Simulation summary

With DFT-r2SCAN, we obtain for BeNaSe$_{3}$V (space group Cmcm) a cell volume (24 atoms) of 487.9 Å³.
With DFT-r2SCAN, we obtain for BaO$_{3}$Ru (space group P-6m2) a unit-cell volume of 144.8 Å³, a number of formula units Z of 2 and a volume per atom of 14.48 Å³.